compound  symmetry  theory  result
AuAlSe$_{2}$  I$\bar{4}$2m  r2SCAN+rVV10  m$_{e}$* (∥ ab) 0.55 m0; effective mass of electrons along the crystallographic c axis 0.39 m0
Tl$_{3}$La$_{2}$HoTe$_{6}$  C2/m  r2SCAN+rVV10  electron effective mass at 3° from the a axis 0.50 m0; electron effective mass m$_{e}$* along the b direction 0.90 m0; effective mass of electrons at an angle of 3° to the normal of the ab plane 2.1 m0